Formula; Space group; Method; Result
tetragonal KLiPt3Ga4; P4/mmm; DFT (PBE); "unit cell volume 164.3 Å³; number of formula units Z 1; volume per atom 18.26 Å³"
anatase-type ZrO2; I41/amd; DFT (PBEsol); "unit cell volume 171.2 Å³; number of atoms in the cell 12"